{"formula": "SrCuScSe2S", "sg": "Cmcm", "case": "F_Se defect", "xc": "r2SCAN with HSE06 band edges", "(0/1+) thermodynamic transition level above the valence band edge [eV]": 1.59, "(0/1+) thermodynamic transition level below the conduction band edge [eV]": 0.03}